DFT results

Experiment gives TiLaO3 (Pnma) a Néel temperature of 140 K (perovskite, stoichiometric, approximate).
Task: estimate the r2SCAN+U result for perovskite TiLaO3 (space group Pnma).
Answer: AFM–PM transition temperature T_N 40 K, T_MF 61 K, Curie–Weiss temperature -4.8 K, magnon energy bandwidth 46 meV, spin-wave velocity v_sw (maximum) 10 km s⁻¹ and lowest spin-wave speed c_min 6.2 km s⁻¹

Task: estimate the r2SCAN+U+rVV10 result for C4H8CuN2O6 (space group P21/c).
Answer: AFM–PM transition temperature T_N 23 K, T_MF 55 K, Curie–Weiss temperature -55 K, magnon energy bandwidth 28 meV and spin-wave velocity v_sw (maximum) 17 km s⁻¹

Task: estimate the r²SCAN result for NiRa2PoO6 (space group R-3m).
Answer: AFM–PM transition temperature T_N 50 K, T_MF 145 K, Curie–Weiss temperature -283 K, magnon energy bandwidth 62 meV, spin-wave velocity v_sw (maximum) 32 km s⁻¹ and lowest spin-wave speed c_min 6.3 km s⁻¹

Q: What does r2SCAN+U give for PaFeRbO5 (space group C2/c)?
A: The AFM–PM transition temperature T_N is 34 K, the T_MF is 59 K, the Curie–Weiss temperature is 25 K, the magnon energy bandwidth is 13 meV, the spin-wave velocity v_sw (maximum) is 2.2 km s⁻¹ and the lowest spin-wave speed c_min is 1.0 km s⁻¹.

In experiments on CuSeO4 (Pnma), the Néel temperature is 34 K.
Q: What does r²SCAN give for CuSeO4 (space group Pnma) (remark: Some of its fitted couplings may be false, so none of these values can be relied on)?
A: The AFM–PM transition temperature T_N is 34 K, the T_MF is 55 K, the Curie–Weiss temperature is -49 K, the magnon energy bandwidth is 30 meV and the spin-wave velocity v_sw (maximum) is 16 km s⁻¹.

Task: estimate the r2SCAN+U result for CoPO4 (space group Pna21).
Answer: AFM–PM transition temperature T_N 47 K, T_MF 68 K, Curie–Weiss temperature -88 K, magnon energy bandwidth 10 meV, spin-wave velocity v_sw (maximum) 5.1 km s⁻¹ and lowest spin-wave speed c_min 2.6 km s⁻¹

Q: What does r2SCAN+U give for TaMnO4 (space group P-1)?
A: The AFM–PM transition temperature T_N is 15 K, the T_MF is 61 K, the Curie–Weiss temperature is -57 K, the magnon energy bandwidth is 7.1 meV, the spin-wave velocity v_sw (maximum) is 3.4 km s⁻¹ and the lowest spin-wave speed c_min is 0.65 km s⁻¹.

When CoBr2·6H2O (C2/m) is measured, the Néel temperature is 3.14 K.
Q: What does r2SCAN+U+rVV10 give for CoBr2·6H2O (space group C2/m)?
A: The AFM–PM transition temperature T_N is 4.5 K, the T_MF is 6.6 K, the Curie–Weiss temperature is -6.6 K, the magnon energy bandwidth is 1.1 meV, the spin-wave velocity v_sw (maximum) is 1.0 km s⁻¹ and the lowest spin-wave speed c_min is 0.30 km s⁻¹.

Task: estimate the r²SCAN result for Ba3Tc2O7 (space group I4/mmm).
Answer: AFM–PM transition temperature T_N 570 K, T_MF 1020 K, Curie–Weiss temperature -893 K, magnon energy bandwidth 206 meV and spin-wave velocity v_sw (maximum) 81 km s⁻¹

Q: What does r2SCAN+U give for MnCs2SiO4 (space group Cmc21)?
A: The AFM–PM transition temperature T_N is 4.3 K, the T_MF is 6.6 K, the Curie–Weiss temperature is -8.5 K, the magnon energy bandwidth is 0.79 meV, the spin-wave velocity v_sw (maximum) is 0.49 km s⁻¹ and the lowest spin-wave speed c_min is 0.20 km s⁻¹.

Q: What does r2SCAN+U give for NiTlCs2OF5 (space group I4mm)?
A: The AFM–PM transition temperature T_N is 35 K, the T_MF is 46 K, the Curie–Weiss temperature is -51 K, the magnon energy bandwidth is 12 meV, the spin-wave velocity v_sw (maximum) is 7.9 km s⁻¹ and the lowest spin-wave speed c_min is 5.8 km s⁻¹.

Task: estimate the r²SCAN result for Al2AgFe (space group P4/mmm) (remark: The state that began with all its spins parallel has lost its moments, and lies 92 meV per spin above this order in r2SCAN, which is far less than parallel spins do in the model. So its spins don't follow the model, and none of these values can be relied on).
Answer: AFM–PM transition temperature T_N 654 K, T_MF 969 K, Curie–Weiss temperature -1210 K and magnon energy bandwidth 424 meV

Task: estimate the r2SCAN+rVV10 result for CrPSe2S2 (space group C2/m).
Answer: AFM–PM transition temperature T_N 45 K, T_MF 118 K, Curie–Weiss temperature 118 K and magnon energy bandwidth 44 meV

Q: What does r2SCAN+rVV10 give for BaOsCl6 (space group R-3m)?
A: The AFM–PM transition temperature T_N is 42 K, the T_MF is 61 K, the Curie–Weiss temperature is -77 K, the magnon energy bandwidth is 16 meV, the spin-wave velocity v_sw (maximum) is 8.8 km s⁻¹ and the lowest spin-wave speed c_min is 7.3 km s⁻¹.

Q: What does r2SCAN+U give for SrMn2P4O14 (space group P-1)?
A: The AFM–PM transition temperature T_N is 21 K, the T_MF is 29 K, the Curie–Weiss temperature is 11 K, the magnon energy bandwidth is 5.3 meV, the spin-wave velocity v_sw (maximum) is 1.3 km s⁻¹ and the lowest spin-wave speed c_min is 0.58 km s⁻¹.

Q: What does r²SCAN give for Ba2Fe4AsP3 (space group Amm2)?
A: The AFM–PM transition temperature T_N is 1020 K, the T_MF is 1600 K, the Curie–Weiss temperature is -1310 K, the magnon energy bandwidth is 335 meV and the spin-wave velocity v_sw (maximum) is 120 km s⁻¹.